According to r2SCAN, ordered NbW₀.₇₅Mo₀.₂₅ (#47) has an electrons per atom (filled shells, Nb 4d) of 4.2, a band centre from the Fermi level (filled shells, Nb 4d) of -2.11 eV, an electrons per atom (filled shells, W 5d) of 4.9, a band centre from the Fermi level (filled shells, W 5d) of -2.01 eV, an electrons per atom (filled shells, Mo 4d) of 5.3 and a band centre from the Fermi level (filled shells, Mo 4d) of -1.95 eV.

At the r2SCAN level, Chevrel phase CeMo₆S₈ (at a temperature of 600 K) shows a cubic forces at classical thermal displacements percent of harmonic of 20, a four phonon percent of heat carrying phonons scattering of 15 and a tunnelling percent of conductivity of 10.

At the r2SCAN+U level, RbPbCrF6 (P3) shows an electron density of states mass of 3.4 m_e, an effective density of conduction states at 300 K of 1.6e+20 per cm³, a distance to the next conduction band of its spin of 0.25 eV, a distance to the conduction bottom of the other spin of 0.57 eV, a hole mass of 9.3 m_e and a hole density of states mass of 10 m_e.

According to SevenNet-0 (machine-learned potential), a (110)-oriented ordered NbW₀.₅Mo₀.₅ surface (#225) (4.5-Å-thick slab) has a surface energy of 2.52 J/m2.